Simulation summary

DFT-r2SCAN predicts that orthorhombic Cu<sub>2</sub>Mg<sub>5</sub>Y (No. 71) has a reflectance at 450 nm of 66 %, a reflectance at 550 nm of 67 %, a reflectance at 633 nm of 68 % and a reflectance at 650 nm of 68 %.

DFT-r2SCAN gives cubic Ga<sub>3</sub>Zn (No. 221) a reflectance at 450 nm of 93 %, a reflectance at 550 nm of 93 %, a reflectance at 633 nm of 94 % and a reflectance at 650 nm of 93 %.

DFT-r2SCAN gives Ag2SbTe (Amm2) a reflectance at 450 nm of 53 %, a reflectance at 550 nm of 49 %, a reflectance at 633 nm of 62 % and a reflectance at 650 nm of 65 %.

DFT-r2SCAN gives Ti2CrIr2PdAl2 (P-4m2) a reflectance at 450 nm of 45 %, a reflectance at 550 nm of 49 %, a reflectance at 633 nm of 50 % and a reflectance at 650 nm of 49 %.

r2SCAN+rVV10 predicts that rhombohedral In<sub>2</sub>BaSb<sub>2</sub> (No. 166) has a reflectance at 450 nm of 49 %, a reflectance at 550 nm of 45 %, a reflectance at 633 nm of 44 % and a reflectance at 650 nm of 44 %.

DFT-r2SCAN gives hexagonal Zn<sub>6</sub>LaSr<sub>2</sub> (No. 191) a reflectance at 450 nm of 60 %, a reflectance at 550 nm of 64 %, a reflectance at 633 nm of 71 % and a reflectance at 650 nm of 72 %.

DFT-r2SCAN gives cubic Rh<sub>7</sub>Mg<sub>4</sub>Ge<sub>6</sub> (No. 229) a reflectance at 450 nm of 53 %, a reflectance at 550 nm of 51 %, a reflectance at 633 nm of 53 % and a reflectance at 650 nm of 52 %.

DFT-r2SCAN gives ScAu2Zn2Ga2 (R-3m) a reflectance at 450 nm of 49 %, a reflectance at 550 nm of 50 %, a reflectance at 633 nm of 57 % and a reflectance at 650 nm of 58 %.